Computed values

Formula & Space group & Theory & Result \\
\hline
SnSi$_{4}$ & #12 & DFT (LDA) & cell volume 445.9 Å³; number of formula units Z 4; volume per atom 22.29 Å³ \\
Al17O21N3 & P1 & DFT-HSE06 & volume of the conventional unit cell 373.9 Å³; number of atoms in the cell 41 \\
ZnRh$_{3}$ & #47 & r2SCAN+SOC & volume of the conventional unit cell 54.58 Å³; number of formula units Z 1; volume per atom 13.65 Å³ \\
Ti7Co6 & R-3m & SevenNet-0 (machine-learned potential) & cell volume V (hexagonal axes) 526.5 Å³; number of atoms in the cell 39 \\